Simulation summary

| Formula | Symmetry | Theory | Energy above the hull (EAH) [meV per atom] | Cohesive energy Ec [eV per atom] | Density of states at the Fermi level [per eV per atom] | Unenhanced Sommerfeld coefficient γ [mJ/(mol K²)] | Mass density [g/cm³] | ΔEf with SOC [eV per atom] |
|---|---|---|---|---|---|---|---|---|
| Al4Ir5Mn | P4/mmm | DFT-r2SCAN | 9 | 6.25 | 0.15 | 3.4 | 13.76 | -0.907 |
| IrMg2Pt | P4/mmm | DFT-r2SCAN | 31 | 4.68 | 0.28 | 2.64 | 12.05 | -0.593 |